At the DFT (r2SCAN) level, CaAg6F12 (P1) shows a vibrational free energy (50 K) of 35 meV/atom, a vibrational free energy (100 K) of 30 meV/atom, a vibrational free energy (200 K) of 10 meV/atom, a vibrational free energy (298 K) of -20 meV/atom, a vibrational free energy (600 K) of -156 meV/atom and a vibrational free energy (1000 K) of -393 meV/atom.
At the DFT (r2SCAN) level, BaMgMo2O8 (P-3m1) shows a volume of 16.8 Å³ per atom.
At the DFT (r2SCAN) level, CdGa4S7 (C2/c) shows a density of 3.714 g/cm³, a mean distance to the nearest neighbour of 2.287 Å, a lattice constant a of 15.72 Å, a lattice constant b of 10.77 Å, a lattice constant c of 6.649 Å and a β of the conventional cell of 102.1 °.
At the r2SCAN+rVV10 on a learned potential's paths level, migration of the Se vacancy in 2Ha-TaSe2 (ion charge: -2, path: the easiest) shows a migration barrier of 1.50 eV.
According to DFT (r2SCAN), Pb and Ti on each other's sites in PbTi2O6 (C2/m) (charge: 0) has an energy to exchange two nearby atoms of 1.84 eV.
At the AM05 level, NiSeTe (P213) (remark: doubtful: it includes the strain energy of another functional's geometry) shows a formation energy of -0.15 eV per atom.
At the the Bethe-Salpeter equation (on r2SCAN's bands) level, alpha-Mg2V2O7 (P21/c) shows a binding energy of the lowest singlet exciton by the Bethe-Salpeter equation of 2.174 eV, a height of the lowest singlet exciton above the lowest triplet of 345.4 meV, a best-polarised oscillator strength of the first bright exciton of 0.4 per nm³, a total oscillator strength of the first bright exciton of 0.12 per nm³, a separation of the lowest singlet from the first that isn't dark of 46 meV and a height of the first bright exciton above the lowest singlet of 398 meV.
At the r2SCAN+rVV10 with HSE06 band edges level, Ba_K in K2AuP (Cmcm) (at the allowed chemical potentials that minimize its formation energy) shows a formation energy with Fermi level in mid gap of 0.21 eV.
At the B3LYP level, Li2Ti3Pd2AuInAl2 (P3m1) shows an electronic permittivity of 23.24, a lowest optical vibration at Γ of 71 cm⁻¹ and a highest vibration at Γ, with the longitudinal shift of 436 cm⁻¹.
At the DFT (r2SCAN) level, Ta2CoAl3 (R-3m) shows a calculated band gap of 0.00 eV.
At the DFT (PBEsol) level, NbGeAs (P4/nmm) shows a formation energy of -0.53 eV per atom.
According to DFT (r2SCAN), ZrCo5Si3 (P63/m) has a states at the Fermi level per eV per atom of its element (Zr 4d) of 0.52, a states at the Fermi level per eV per atom of its element (Co 3d) of 0.59 and a states at the Fermi level per eV per atom of its element (Si 3p) of 0.15.
At the r2SCAN+U level, Sr3ZnNiO6 (R-3c) (temperature: 600 K) shows a lattice thermal conductivity within one 100 nm grain (a) of 1.8 W/(m K), a lattice thermal conductivity within one 100 nm grain (b) of 1.8 W/(m K) and a lattice thermal conductivity within one 100 nm grain (c) of 2.6 W/(m K).
According to DFT (r2SCAN), Ta4Nb5Pt2 (C2/m) has a plasma frequency of 3.79 eV, a rms Fermi velocity of 3.79 ×10⁵ m/s, a resistivity times mean free path of 14.1 ×10⁻¹⁶ Ω m², a lowest plasma frequency of 3.13 eV, a highest plasma frequency of 4.19 eV and a resistivity times mean free path along best axis of 11.4 ×10⁻¹⁶ Ω m².
At the r2SCAN+U level, Ba2PtNpO6 (C2/m) shows an energy above hull of 38 meV/atom and a density of 8.17 g/cm³.
At the r2SCAN+rVV10 level, Ac3ONSe2 (C2/m) shows a field gradient Vzz (O) of -1.28 ×10²¹ V/m², a field gradient's asymmetry (O) of 0.38, a quadrupole coupling size (O) of 0.793 MHz, a highest NQR line (O) of 0.232 MHz, a field gradient Vzz (N) of -1.01 ×10²¹ V/m² and a field gradient's asymmetry (N) of 0.14.
According to DFT (PBEsol), Cd_Ca in ordered Ba0.5Sr0.25Ca0.25 (F-43m) (on 1 of 8 sublattice sites) has a density of states within about 0.4 eV of the Fermi level of 1.418 states/eV per atom.
At the DFT (r2SCAN) level, AuPd3 (Cmmm) (at 3 GPa) shows a lattice constant a of 5.569 Å, a lattice constant b of 7.908 Å, a lattice constant c of 2.782 Å, a density of 13.99 g/cm³, a mean distance to the nearest neighbour of 2.782 Å and a shortest distance from Au to its first shell of neighbours of 2.782 Å.
At the DFT (r2SCAN) level, La5Pd2Sn (I4/mcm) shows a field gradient Vzz (Pd) of -5.16 ×10²¹ V/m², a field gradient's asymmetry (Pd) of 0.08, a quadrupole coupling size (Pd) of 82.3 MHz, a highest NQR line (Pd) of 24.7 MHz, a field gradient Vzz (Sn) of -3.53 ×10²¹ V/m² and a field gradient's asymmetry (Sn) of 0.00.
According to DFT (r2SCAN), Ba2IrCuGa6 (R-3m) has an elastic constant (C11) of 129 GPa, an elastic constant (C12) of 55.9 GPa, an elastic constant (C13) of 41.8 GPa, an elastic constant (C33) of 108 GPa, an elastic constant (C44) of 32.6 GPa and an elastic constant (C14) of -18.1 GPa.
At the DFT (r2SCAN) level, the (010) surface of ZrTiNbN3 (C2/c) (14.0 Å film) shows a work function of 2.85 eV.
At the DFT (r2SCAN) level, Y5Ni2Ge (I4/mcm) shows a unscreened plasma energy of free electrons of 2.05 eV, a lowest plasmon of 13.53 eV, a plasmonic quality −ε1/ε2 at 633 nm of 0.18, a sunlight absorbed by an opaque piece of 44 %, a daylight through a 10 nm film of 30 % and a width of hyperbolic range of 0.00 eV.
At the r2SCAN+rVV10 level, Rb2Sn2SeS2 (C2/m) shows an electrons per atom (filled shells, Rb 4p) of 6.0, a band centre from the valence band top (filled shells, Rb 4p) of -11.67 eV, an electrons per atom (filled shells, Sn 5s) of 1.7, a band centre from the valence band top (filled shells, Sn 5s) of -6.54 eV, an electrons per atom (filled shells, Sn 5p) of 2.0 and an electrons per atom (filled shells, Se 4p) of 4.9.
According to PET-OMat-S (machine-learned potential), Nb3Co2Al3 (P-62m) has a shear modulus (Hill average) of 41.83 GPa, a Young's modulus (Hill average) of 115.1 GPa, an elastic constant C11 of 229.9 GPa, an elastic constant C12 of 97.08 GPa, an elastic constant C13 of 140.3 GPa and an elastic constant C33 of 177.9 GPa.
At the DFT (r2SCAN) level, MgRu (P4/mmm) shows a density of 6.63 g/cm³, a cohesive energy of 3.84 eV/atom and a states at Fermi level of 0.617 per eV per atom.
At the r2SCAN+rVV10 level, ferroelectric orthorhombic ZrO2(110) with a cubic HfO2(110) overlayer shows a work of separation of 3.97 J/m², a shortest distance across of 2.11 Å and an interface dipole of -0.0367 eV.
At the DFT (r2SCAN) level, K3Na2RhF9 (C2/m) shows a largest spin moment within a sphere of 0.58 μB.
At the DFT (r2SCAN) level, wolframite-type ScTaO4 (P2/c) shows a volume of 11.6 Å³ per atom.
According to DFT (PBEsol), MnNi5Ga6 (Immm) (remark: not the ground state) has a magnetic moment of 0.15 μB per atom.
At the DFT (r2SCAN) level, PdAu (C2/m) shows a states at the Fermi level of 0.53 per eV per atom.
At the PET-OMat-S (machine-learned potential) level, Sr2ZnSi3 (Cm) shows a shear modulus (Hill average) of 25.14 GPa, a Young's modulus (Hill average) of 62.17 GPa, a Poisson's ratio (Hill average) of 0.236, a longitudinal speed of sound in a polycrystal of 4.307 km/s, a transverse speed of sound in a polycrystal of 2.531 km/s and an elastic Debye temperature of 294.1 K.
At the SevenNet-0 (machine-learned potential) level, TaHfVN3 (P-6) shows a lowest optical phonon at the zone centre (negative if imaginary) of 71.91 cm⁻¹.